[r²SCAN] amorphous HfSiO4 on monolayer WSe2 (remark: a learned potential made the glass; this method failed its lab check): mass density of the insulator = 5.170 g/cm³, optical dielectric constant of the insulator = 2.932
[r²SCAN] a-Hf0.7Al0.3O1.13N0.48 on ML MoTe2 (remark: a learned potential made the glass; this method failed its lab check): mass density of the insulator = 8.001 g/cm³, optical dielectric constant of the insulator = 4.617
[r²SCAN] a-MgO on InGaSb2 (remark: a learned potential made the glass; this method failed its lab check): mass density of the insulator = 2.906 g/cm³, optical dielectric constant of the insulator = 2.899
[r²SCAN] a-Al0.9Si0.1O1.55 on GaN (remark: a learned potential made the glass): mass density of the insulator = 2.67 g/cm³, optical dielectric constant of the insulator = 2.49